First-principles data

V<sub>3</sub>TaSi<sub>2</sub>C<sub>2</sub> [P3m1] by HSE06 → cell volume 93.19 Å³, number of atoms in the cell 8
TlY<sub>2</sub>CsTe<sub>4</sub> [P-6m2] by rVV10+SOC → cell volume 298.5 Å³, number of formula units Z 1, volume per atom 37.32 Å³
MoTa<sub>2</sub> [Fmmm] by PBE → cell volume 208.6 Å³, number of formula units Z 4
GaSb [P4/mmm] by SCAN → cell volume 46.38 Å³, number of atoms in the cell 2